Computed values

Formula; Symmetry; Case; Theory; Cleaving energy [J/m^2]
InBiS; C2/m; sheet, 5 layers; r2SCAN+D3(BJ)+SOC; 0.38
NbSiSe; P4/nmm, tetragonal; sheet, 2-layer; r2SCAN+D3(BJ); 0.55
Sn2TeS6; P-31m, trigonal; sheet, 1 ML; PET-OMat-S+D3(BJ) (machine-learned potential); 0.31
BSe; P-3m1, trigonal; sheet, 1 ML; LDA; 0.12
Sr2SeBr2; R-3m; sheet, 3 layers; vdW-DF-C09; 0.24
Cu2TeCl6; R-3, rhombohedral; sheet, 2-layer; HSE06+D3; 0.18
AlInS2Se; Cmc2_1, orthorhombic; sheet, 1 ML; rev-vdW-DF2; 0.27
HfZr2S6; P-31m; sheet, 1 layer; PET-MAD-S 1.6+D3(BJ) (machine-learned potential); 0.35
InSbSe; Cm, monoclinic; sheet, 1 ML; HSE06+D3; 0.19
WSTe; Pmma, orthorhombic; sheet, 2-layer; rVV10; 0.48
Bi2Te3; R3m, rhombohedral; sheet, 3-layer; rVV10; 0.41
Bi2SSe2; R3m, rhombohedral; sheet, 1 ML; rVV10; 0.40
PoBiBr; P3m1, trigonal; sheet, 1 ML; rVV10; 0.42
La2SeF2Cl2; R-3m, rhombohedral; sheet, 1 ML; PET-MAD-S 1.6+D3(BJ) (machine-learned potential); 0.30
TiZr2S3Se3; Cm, monoclinic; sheet, 1 ML; HSE06+D3; 0.25
Lu2CAt2; P-3m1, trigonal; sheet, 1 ML; HSE06+D3; 0.23